Computed values

Within HSE06 hybrid DFT, Rb₂Ga₂SiGe (Amm2, no. 38) is found to have a volume of the conventional unit cell of 359.6 Å³ and a number of formula units Z of 2.
ZnHg₃Te₄ (P4̄3m, no. 215) was studied in r2SCAN50, where its unit-cell volume equals 259.8 Å³ and its number of formula units Z equals 1.
CaP₄O₁₁ (P2₁/c, no. 14) was studied in r2SCAN+rVV10, where its volume of the conventional unit cell equals 947.2 Å³, its number of atoms in the cell equals 64 and its volume per atom equals 14.80 Å³.
brannerite-type cobalt metavanadate was studied in r2SCAN+rVV10, where its cell volume (18 atoms) equals 192.8 Å³.
Ta₃Ni (Pm3̄n, no. 223) was studied in vdW-DF-cx, where its cell volume V equals 128.6 Å³ and its number of atoms in the cell equals 8.
Within SevenNet-l3i5 (machine-learned potential), TiReSi (P6̄2m, no. 189) is found to have a conventional cell volume (9 atoms) of 130.4 Å³.
Within r2SCAN+rVV10, AlB2-type HfB2 (P6/mmm) is found to have a conventional cell volume of 29.49 Å³, a number of atoms in the cell of 3 and a volume per atom of 9.830 Å³.
PdCu3Au (C2/c) was studied in r2SCAN meta-GGA, where its unit cell volume (Z = 4) equals 268.2 Å³ and its volume per atom equals 13.41 Å³.